Calculated properties

We ran r2SCAN+SOC on rhombohedral AlW₆Ta (space group R-3m) and found that its volume of the conventional unit cell (hexagonal axes) is 383.6 Å³, its number of atoms in the cell is 24 and its volume per atom is 15.98 Å³. When tetragonal Pr₂SeS₂ (space group I-42d) is calculated with HSE06+D3, the unit cell volume is 1906 Å³ and the number of formula units Z is 16. We ran r2SCAN+rVV10 on CsTiTe2 (space group R-3m) and found that its unit cell volume (hexagonal axes, 12 atoms) is 394.2 Å³. When tetragonal Cu₈Ni₂RhRu (space group I4/mmm) is calculated with MACE-MPA-0 (machine-learned potential), the cell volume V is 293.5 Å³ and the number of atoms in the cell is 24. We ran r2SCAN meta-GGA on rhombohedral Sc₂CuNaS₄ (space group R3m) and found that its unit cell volume (hexagonal axes, 24 atoms) is 458.2 Å³. When trigonal ZnPb₅STe₅ (space group P3m1) is calculated with PBE0, the unit-cell volume is 492.8 Å³ and the number of formula units Z is 1. When rock-salt ScP (space group Fm-3m) is calculated with DFT-LDA, the volume of the unit cell is 140.7 Å³, the number of atoms in the cell is 8 and the volume per atom is 17.58 Å³. We ran DFT (PBEsol) on hexagonal close-packed Y and found that its volume of the unit cell (2 atoms) is 62.30 Å³. When orthorhombic ZrPbO₃ is calculated with r2SCAN meta-GGA, the volume of the conventional unit cell is 575.2 Å³ and the number of formula units Z is 8. We ran DFT-LDA on orthorhombic ordered Cu₂Cd₀.₅Hg₀.₅Br₄ (space group Amm2) and found that its unit cell volume is 681.1 Å³, its number of atoms in the cell is 28 and its volume per atom is 24.33 Å³. When CdHgSSe (space group R3m) is calculated with PET-OMat-S (machine-learned potential), the unit cell volume (hexagonal axes, 12 atoms) is 340.8 Å³. We ran PBE+D3(BJ) on trigonal W₄Se₅Te₃ (space group P3m1) and found that its unit-cell volume is 257.2 Å³, its number of formula units Z is 1 and its volume per atom is 21.43 Å³. When orthorhombic ordered YSe₀.₂₅S₀.₇₅ (space group Cmmm) is calculated with BEEF-vdW, the cell volume is 353.3 Å³, the number of atoms in the cell is 16 and the volume per atom is 22.08 Å³. When hexagonal Nb₃Au₂S₆Te (space group P-62m) is calculated with DFT-LDA, the volume of the unit cell is 219.7 Å³ and the number of formula units Z is 1. When tetragonal HgCdSe₂ (space group P-4m2) is calculated with vdW-DF-cx, the unit cell volume is 116.0 Å³ and the number of formula units Z is 1. We ran OFR2 on monoclinic ZrSnNa₂Te₄ (space group P2/m) and found that its conventional cell volume is 236.4 Å³ and its number of atoms in the cell is 8. We ran DFT (PBEsol) on rutile MgF2 (space group P42/mnm) and found that its cell volume is 65.36 Å³, its number of atoms in the cell is 6 and its volume per atom is 10.89 Å³. We ran MACE-MPA-0 (machine-learned potential) on Cu3Co5 (space group Pmm2) and found that its unit cell volume (Z = 1) is 90.51 Å³ and its volume per atom is 11.31 Å³. We ran r2SCAN+rVV10 on monoclinic NH₄VO₂(SO₄)·3H₂O (space group P2₁) and found that its cell volume is 374.9 Å³, its number of atoms in the cell is 44 and its volume per atom is 8.520 Å³. We ran MACE-MPA-0 (machine-learned potential) on orthorhombic AlIn₂P₂As (space group Imm2) and found that its unit cell volume is 305.0 Å³, its number of formula units Z is 2 and its volume per atom is 25.41 Å³. When triclinic AuSe₆Br₂ (space group P-1) is calculated with r2SCAN+rVV10, the volume of the conventional unit cell is 244.1 Å³ and the number of formula units Z is 1. When monoclinic Ta₂YLa₅O₁₄ (space group C2/m) is calculated with DFT (PBEsol), the conventional cell volume (Z = 2) is 632.6 Å³ and the volume per atom is 14.38 Å³. When cubic AlCo₄Ti (space group F-43m) is calculated with r2SCAN meta-GGA, the volume of the unit cell (Z = 4) is 293.5 Å³ and the volume per atom is 12.23 Å³. When rock-salt HfN (space group Fm-3m) is calculated with DFT (PBE), the volume of the unit cell (Z = 4) is 92.64 Å³.